Experimentally, Y2S3 (P21/m) has a cohesive energy of 5.91 eV per atom (heats of formation). Experimentally, Y2S3 (δ, P21/m) has a density of 3.87 g/cm³. r²SCAN+rVV10 gives yttrium sulfide (Y2S3) in #122 (nonmagnetic calculation) a ρ of 4.25 g/cc and a cohesive energy per atom of 5.98 eV atom⁻¹.
PBE gives Cd3CSe in #47 a volume per atom of 21.7 Å³ per atom.
LDA predicts that a sheet of alpha-SnO in #129 (N = 3 layers) has a cleaving energy of 0.57 J/m2.
vdW-DF-cx predicts that Ge2TeBr2 in #166 has a ρ of 5.11 g/cc.